| Formula | Symmetry | Theory | Result |
|---|---|---|---|
| MoN₂ | P6₃/mmc | r2SCAN+rVV10 | cell volume V 56.53 Å³; number of formula units Z 2 |
| MoMn₃Ni₁₂ | P4/mmm | r²SCAN | unit cell volume 180.8 Å³; number of formula units Z 1 |